DFT results

r2SCAN with HSE06 band edges run on VSb2 in contact with ZnO(10-10) (remark: this method failed its lab check) finished: electron barrier = -0.04 eV, hole barrier = 2.54 eV
r2SCAN+rVV10 with HSE06 band edges run on CoAl(110) deposited on polar orthorhombic hafnia-type HfO2(110) finished: electron barrier = 2.54 eV
r2SCAN with HSE06 band edges run on AuAl2 in contact with Si(001) (remark: this method failed its lab check) finished: electron barrier = 0.75 eV, hole barrier = 0.36 eV
r2SCAN+rVV10 with HSE06 band edges run on single-layer WSSe (S side down) contacted by NiTe2 (remark: this method failed a lab check: a barrier's change between two contacts, against spectra) finished: electron barrier = 0.655 eV, hole barrier = 1.28 eV
r2SCAN+rVV10 with HSE06 band edges run on Sc2C(01-11) on BaS3(100) (remark: this method failed a lab check: a barrier's change between two metals on one substrate) finished: electron barrier = 1.14 eV, hole barrier = 1.31 eV
r2SCAN+rVV10 with HSE06 band edges run on AlB2-type YSi2(11-20) on cubic HfO2(111) (remark: this method failed a lab check: a barrier's change between two metals on one substrate) finished: electron barrier = 1.29 eV, hole barrier = 4.14 eV
r2SCAN with HSE06 band edges run on NbSi2 in contact with InAs(110) (remark: this method failed a lab check: a barrier's change between two contacts on one III–V crystal; this method failed a lab check: a barrier's change between two nitrides or other such compounds on Si or Ge) finished: electron barrier = -0.425 eV, hole barrier = 0.674 eV
r2SCAN+rVV10 with HSE06 band edges run on TaSb2(001) on Bi2SiO5(100) (remark: this method failed a lab check: a barrier's change between two metals on one substrate) finished: electron barrier = 1.21 eV, hole barrier = 2.53 eV